Computed values

When orthorhombic ordered Ba<sub>0.25</sub>Sr<sub>0.75</sub>O (Cmmm) is calculated with r2SCAN, the elastic compliance S<sub>11</sub> at 0 K is 7.89 1/TPa, the elastic compliance S<sub>22</sub> at 0 K is 7.23 1/TPa, the elastic compliance S<sub>33</sub> at 0 K is 8.02 1/TPa, the elastic compliance S<sub>12</sub> at 0 K is -1.67 1/TPa, the elastic compliance S<sub>13</sub> at 0 K is -2.40 1/TPa and the elastic compliance S<sub>23</sub> at 0 K is -1.68 1/TPa.

When trigonal MgZnS<sub>2</sub> (P3m1) is calculated with HSE06, the high-frequency relative permittivity is 4.40, the real part of the refractive index is 2.10, the refractive index anisotropy (Δn) is 0.008, the sub-gap reflectivity R is 0.126 and the electronic polarizability is 10.7 Å³ per formula unit.

When electrons in ScAl3N4 (Cm) is calculated with r2SCAN+SOC, the (S²σ/τ)_max at T = 300 K subject to abs(S) ≥ 100 μV/K is 14 ×10¹⁰ W/(m K² s).

We ran r2SCAN+rVV10 on rhombohedral SnP<sub>2</sub>S<sub>6</sub>(0001) (R3) (3 S termination above P, from the bulk band edges) and found that its E<sub>vac</sub> − E<sub>VBM</sub> is 6.49 eV.

We ran r2SCAN+rVV10 on Sr2CaInN (P4/mmm) and found that its ρλ along the worst axis is 177 ×10⁻¹⁶ Ω m².

We ran r2SCAN on tetragonal PdZnInGa (I4mm) and found that its Bader volume averaged over Pd sites is 18.1 Å³, its Bader volume averaged over Zn sites is 13.9 Å³, its Bader volume averaged over In sites is 23.6 Å³ and its Bader volume averaged over Ga sites is 16.7 Å³.

When tetragonal MgRhAs (P4/nmm) is calculated with r2SCAN, the ε<sub>2</sub> at 3 eV excluding the intraband (Drude) term is 11 and the ε<sub>2</sub> at 5 eV excluding the intraband (Drude) term is 9.3.

When tetragonal TiNbRhIr (I-4m2) is calculated with r2SCAN, the R at λ = 450 nm is 58 %, the R at λ = 550 nm is 58 %, the R at λ = 633 nm is 56 % and the R at λ = 650 nm is 56 %.

When monoclinic Li2US3 (C2/m, no. 12) is calculated with r2SCAN, the B/G is 1.78, the speed of longitudinal sound waves is 3.93 km/s, the transverse speed of sound is 2.23 km/s, the Debye velocity is 2.48 km/s, the θ<sub>D</sub> is 271 K and the lower limit of lattice thermal conductivity is 0.63 W m⁻¹ K⁻¹.

We ran r2SCAN on Sc6PN2S3 (C2/m) and found that its number of electrons in occupied 3p states per S atom is 4.8 and its centre of gravity of the occupied S 3p states with respect to the Fermi energy is -4.95 eV.

When Al<sub>2</sub>O<sub>3</sub> with a largely disordered Mg<sub>3</sub>Tl metal gate, interfacial oxygen 4.5 nm⁻² is calculated with r2SCAN with HSE06 band edges (remark: a learned potential made the glass; doubtful), the Schottky barrier Φ<sub>p</sub> is 5.167 eV.

When HfNCl on PtTeS is calculated with HSE06 with r2SCAN's spin-orbit shift, the calculated band gap E<sub>g</sub> of the bottom layer is 1.23 eV and the calculated band gap E<sub>g</sub> of the top layer is 3.37 eV.

We ran r2SCAN+U on monoclinic CuFeV<sub>4</sub>O<sub>12</sub> (C2) and found that its shear modulus is 30.4 GPa, its tensile modulus is 79.4 GPa, its Poisson's ratio is 0.31, its density is 3.58 g/cc, its inverse volume compressibility is 67.5 GPa and its elastic anisotropy (universal index) is 0.13.

We ran r2SCAN+U on monoclinic K<sub>3</sub>CuNi<sub>2</sub>F<sub>9</sub> (C2/m) and found that its effective mass of electrons is 4.10 m0.

We ran r2SCAN+rVV10 with HSE06 band edges on the hexagonal Zr<sub>2</sub>InN(0001)/tetragonal CaHBr(001) interface (remark: this method failed a lab check: a barrier's change between two metals on one substrate) and found that its Schottky barrier Φ<sub>n</sub> is 1.03 eV and its Schottky barrier Φ<sub>p</sub> is 4.13 eV.

We ran r2SCAN on an Ag atom occupying a Ge lattice site (6-fold site) in rhombohedral Al<sub>6</sub>Ge<sub>5</sub> (R-3c) (1 in every 20 substituted) (remark: doubtful) and found that its substitutional energy is 1.13 eV.